AlFe$_{3}$N$_{4}$ (R3m), neutral iron vacancy (V$_{Fe}$) (site 1 of 3), 32-atom simulation cell by LAK (remark: doubtful) => density of states within about 0.4 eV of the Fermi energy 0.395 states/eV per atom, spin polarization P close to the Fermi level 18.42 %, net spin magnetisation per cell 11.15 μ_B, maximum atom-resolved spin moment 3.212 μ_B
Ag$_{6}$YMg (C2/m), neutral yttrium vacancy (V$_{Y}$), 32-atom simulation cell by DFT (LDA) => density of states within about 0.4 eV of the Fermi energy 0.396 states/eV per atom
Mo$_{2}$W$_{4}$NbTa (P-4m2), zirconium substitutional on tungsten (Zr$_{W}$) (site 1 of 3), x_Zr = 25% by SCAN => density of states within about 0.4 eV of the Fermi energy 0.690 states/eV per atom
IrAgBa$_{2}$S$_{4}$ (C2/m), superlattice, 1/1 stacking by DFT-PBEsol => density of states within about 0.4 eV of the Fermi energy 0.737 states/eV per atom, arithmetic mean of the Voigt and Reuss shear moduli 20.39 GPa, isotropic Young's modulus in the Voigt–Reuss–Hill (VRH) scheme 53.30 GPa, maximum phonon frequency at Γ (simulation cell) 348.1 cm⁻¹, Poisson's ratio (Voigt–Reuss–Hill average) 0.307, polycrystalline longitudinal sound velocity 3.513 km s⁻¹
Ca2Ru3CoB4 (P-4m2), C substituting for B (next to 4 Ru), 1 in 16 by optB88-vdW => density of states within about 0.4 eV of the Fermi energy 0.449 states/eV per atom
Al$_{8}$Fe$_{4}$Np (I4/mmm), silicon substitutional on aluminum (Si$_{Al}$) (14-fold site), x_Si = 6.25% by DFT-r2SCAN => density of states within about 0.4 eV of the Fermi energy 0.548 states/eV per atom, spin polarization P close to the Fermi level -18.46 %, net spin magnetisation per cell 19.44 μ_B, maximum atom-resolved spin moment 3.337 μ_B
CoHfSi (Pnma), +3.6% [001]/[100] shear strain by DFT-PBEsol => density of states within about 0.4 eV of the Fermi energy 0.684 states/eV per atom, energy relative to the unstrained structure 6.849 meV atom⁻¹, shear component of the stress tensor 4.247 GPa
La2InGa4Al3 (P-4m2), Zn substituting for Ga (site 1 of 3), 1 in 12 by mBEEF => density of states within about 0.4 eV of the Fermi energy 0.419 states/eV per atom
PdNiTi$_{4}$ (P4/mmm) by DFT-r2SCAN => density of states within about 0.4 eV of the Fermi energy 0.766 states/eV per atom
PtCo$_{2}$Mo (I4/mmm), 5 GPa by DFT-r2SCAN => density of states within about 0.4 eV of the Fermi energy 0.519 states/eV per atom, maximum atom-resolved spin moment 1.924 μ_B
NiSc (Pm-3m) by OFR2 => density of states within about 0.4 eV of the Fermi energy 0.685 states/eV per atom
Hf$_{4}$SbAs$_{2}$P (P-6m2) by mBEEF => density of states within about 0.4 eV of the Fermi energy 0.267 states/eV per atom